Task: estimate the WC result for tetragonal Fe2ZnAl [I4/mmm, #139] (no spin) (remark: doubtful: it includes the strain energy of another functional's geometry).
Answer: energy relative to the ferromagnetic start 353.9 meV per Fe atom